Calculated properties

compound & space group & method & remark & excess enthalpy over a mechanical mixture of Cmmm Ta$_{5}$Pd and Cmmm Ta$_{5}$Pt [meV/atom] \\
\hline
PtPdTa$_{10}$ & C2/m, No. 12 & PET-OMAD-S (machine-learned potential) & doubtful: the cell and its end members may not have kept one structure & -2.569 \\